Simulation summary

ordered CuIn₀.₅Ga₀.₅Te₂ (I-42m) was studied in r²SCAN+rVV10, where its hull distance equals 4 meV atom⁻¹, its crystal binding energy relative to isolated atoms equals 3.32 eV per atom, its density equals 6.03 g cm⁻³ and its spin-orbit-corrected formation energy per atom equals -0.314 eV per atom.

a bilayer with BN on top of HfNCl was studied in r²SCAN+rVV10 with HSE06 band edges, where its CBO (BN relative to HfNCl) equals 3.09 eV.

BeZnI₄ (I222) was studied in r²SCAN+rVV10 shifted to the HSE06 gap, where its a-axis refractive index at 589 nm equals 2.13, its index of refraction for b-polarized light (589 nm) equals 2.04 and its refractive index n_c at 589 nm equals 2.04.

Within DD-RSH-CAM, an O vacancy in WO₈P₂ (C2/m) (site 8j at 0.11 0.26 0.11) is found to have an ε(2+/1+) − E_v of 3.36 eV and an E_c − ε(2+/1+) of 2.03 eV.

Within hybrid DFT (HSE06), SnCs₂Br₂F₄ (I4/mmm) is found to have a theoretical bandgap energy of 4.85 eV.

Within r²SCAN+rVV10, BiNdTl₂S₄ (P2/m) is found to have an electron effective mass along an axis tilted 2 degrees from [101] of 0.19 m0, an electron m* (∥ b) of 0.21 m0 and an electron effective mass along an axis tilted 7 degrees from [10−1] of 0.81 m0.

Within DFT (r2SCAN), Co₃Cu₃Se₈ (R-3m) is found to have a real part of the dielectric constant at a wavelength of 633 nm of 4.9 and an ε_2 at 633 nm of 16.

A neutral Al-on-Ga antisite defect in ordered TiRhNiGa₀.₅Al₀.₅ (P-4m2) (32-atom cell) was studied in r²SCAN+SOC, where its mean density of states in a window of roughly ±0.4 eV centred on E_F equals 0.797 states/eV per atom.

AlZnZr₂ (Pmmm) was studied in DFT (PBEsol), where its V/N equals 18.3 Å3/atom.

Within r²SCAN+rVV10 with HSE06 band edges, Te-site F in NaKTe (Pnma) is found to have a full width at half maximum of the emission band at room temperature for hole capture at charge 0 of 0.42 eV.

Ca3Cu3(PO4)4 (P21/c) was studied in DFT (r2SCAN), where its J_s equals 0.037 T.

Within DFT (LDA), ordered NbReS₃.₅Te₀.₅ (Pm) is found to have an electron effective mass of 0.60 m0.

Within DFT (r2SCAN), CuZrF6 (I4/mmm) is found to have an ab-plane hole mass of 12 m0 and an effective mass of holes in the c direction of 1.1 m0.

monolayer WS2 on Cu(110) was studied in r²SCAN+rVV10, where its unrelaxed work of separation W_sep equals 0.946 J/m2, its interface distance d equals 2.221 Å and its work function Φ of the contact equals 4.485 eV.

Within TPSS, NbTaCN (R-3m) (+1.2% uniaxial strain along [0001]) is found to have a mean density of states in a window of roughly ±0.2 eV centred on E_F of 0.278 states/eV per atom.

TiCa₂O₄ (I4/mmm) was studied in GW (G0W0@r²SCAN), where its theoretical smallest direct gap equals 4.39 eV, its Z factor at the valence band edge equals 0.74 and its Z_CBM equals 0.76.

cubic AlSb(110) with a cubic GaSb(110) overlayer was studied in r²SCAN+rVV10 with HSE06 band edges, where its VBO (GaSb relative to AlSb) equals 0.520 eV and its CBO (GaSb relative to AlSb) equals -0.420 eV. In the lab, the interface of GaSb with AlSb shows a valence band offset of 0.4 eV (GaSb's edge is the higher, superlattice) and a conduction band offset of 0.51 eV (in size, (100) face, AlSb on GaSb(100), photoemission).

trigonal BaSb₂O₆(10-11) with a rhombohedral Ga₂O₃(01-12) overlayer was studied in r²SCAN+rVV10 with HSE06 band edges, where its VBO (Ga₂O₃ relative to BaSb₂O₆) equals 0.320 eV and its CBO (Ga₂O₃ relative to BaSb₂O₆) equals 0.0895 eV.

Within B1WC, KSe₃ (C2) is found to have a theoretical E_g^dir of 2.297 eV.

Ba2ZnAsN (P21/m) was studied in r²SCAN+rVV10 shifted to the HSE06 gap, where its refractive index at 589 nm at 3° to the c axis equals 3.29, its refractive index at 589 nm nearly normal to the bc plane equals 3.74 and its index of refraction for b-polarized light (589 nm) equals 4.16.

Within r²SCAN+U, KIn2PuI6 (R3) is found to have a J_s of 0.12 T.

Within DFT (r2SCAN), Ga₂Pd₄Ca₃ (C2/m) is found to have an average Bader volume per Ca atom of 14.7 Å^3, an average Bader volume per Pd atom of 26.0 Å^3 and an average Bader volume per Ga atom of 20.5 Å^3.

Within DFT (PBEsol), ZnGaYLa (F-43m) is found to have an electrical resistivity at 300 K of 71.0 μΩ cm.

A slab model of the (100) surface of CdBa₂B₂O₆ (about 8 Å thick) was studied in hybrid DFT (HSE06), where its ionization energy equals 5.16 eV.

Within r²SCAN+rVV10, Ba₆As₃O₂ (I4/mmm) is found to have a G-modulus of 16.5 GPa, a tensile modulus of 43.7 GPa, a Poisson's ratio of 0.32, a density of 5.10 g cm⁻³, a bulk modulus B of 41.4 GPa and an A_U of 0.53.

Within r²SCAN+U, K3FeAs2O6 (P-3m1) is found to have a VB1–VB2 splitting in the spin channel of the VBM of 0.42 eV.

Within hybrid DFT (HSE06), the (010) surface of MgMn2Se3 (Immm) (ending in MgMn2Se3 over MgMn2Se3, from the bulk band edges) is found to have a surface ionization energy of 5.18 eV.

the Sc₄GeO₈(100) surface (C2/m) (5.0 Å film) was studied in DFT (PBEsol), where its conduction band minimum below the vacuum level equals 3.30 eV.

Within r²SCAN + SOC, n-type conduction in inverse spinel magnesium gallate (Imma) is found to have a peak τ-scaled power factor σS²/τ at room temperature of 2.2 ×10¹⁰ W/(m K² s), a peak τ-scaled power factor σS²/τ at 600 K of 6.1 ×10¹⁰ W/(m K² s) and a peak τ-scaled power factor σS²/τ at 900 K of 11 ×10¹⁰ W/(m K² s).

RaSrCaSeO6 (F-43m) was studied in DFT (r2SCAN), where its V/N equals 13.7 Å3/atom.

KAg3ZrSe4 (P-43m) was studied in DFT (PBEsol), where its lowest zone-center optical phonon frequency (negative if imaginary) equals 40.49 cm-1, its average high-frequency dielectric constant equals 5.542, its zero-frequency electronic refractive index (directional average) equals 2.354 and its Δn (n_e − n_o) equals 0.000.

CmHTe (P-6m2) was studied in DFT (r2SCAN), where its m_e* (∥ ab) equals 0.41 m0 and its electron effective mass along c equals 1.1 m0.